{"compound": "SnAgSc2", "space_group": "P4/mmm", "method": "DFT-r2SCAN", "total spin moment [μB/formula unit]": 0.00}
{"compound": "GeSb2Se4", "space_group": "R-3m", "method": "DFT-r2SCAN", "net magnetic moment [μB per formula unit]": 0.00}
{"compound": "triiron tetraselenide", "space_group": "P-1", "method": "DFT-r2SCAN", "net moment [μB/formula unit]": 3.70}
{"compound": "W2TlRbO8", "space_group": "P-3m1", "method": "DFT-HSE06", "net moment per formula unit [μB]": 0.00}
{"compound": "Pr3NiSn7", "space_group": "Amm2", "method": "DFT-r2SCAN", "remark": "4f moments left out", "net moment [μB/formula unit]": 0.00}
{"compound": "wurtzite HgSe", "space_group": "P63mc", "method": "DFT-PBEsol", "total spin moment [μB/formula unit]": 0.00}
{"compound": "BiYbRa2O6", "space_group": "Fm-3m", "method": "DFT-r2SCAN", "total magnetic moment [μB/formula unit]": 0.00}
{"compound": "InNi2Zr2", "space_group": "P4/mbm", "method": "DFT-r2SCAN", "magnetic moment per formula unit [μB]": 0.00}
{"compound": "Ba2Sc2CoO6", "space_group": "Fmmm", "method": "PBE+U", "remark": "another spin order may be lower", "magnetic moment [μB per formula unit]": 3.00}
{"compound": "Cu2HgSiTe3Se", "space_group": "Cm", "method": "DFT-r2SCAN", "magnetic moment [μB/formula unit]": 0.00}
{"compound": "C14 Laves phase Fe2Ta", "method": "DFT-PBE", "total spin moment [μB/formula unit]": 2.13}
{"compound": "Zn2Mo3O8", "space_group": "P63mc", "method": "DFT-HSE06", "net magnetic moment [μB per formula unit]": 0.00}